Simulation summary

Calculations on Zr4CSb2P (space group P-3m1) with OFR2 yield a conventional cell volume (8 atoms) of 154.4 Å³.

Calculations on KLaIrO4 (space group I4mm) with DFT (PBE) yield a conventional cell volume (14 atoms) of 197.2 Å³ and a volume per atom of 14.08 Å³.

Calculations on Pb3ZnSTe2Se (space group Pm) with r2SCAN meta-GGA yield a conventional cell volume of 251.0 Å³ and a number of formula units Z of 1.

Calculations on TiTa (space group R-3m) with DFT-LDA yield a conventional cell volume (hexagonal axes) of 101.4 Å³ and a number of formula units Z of 3.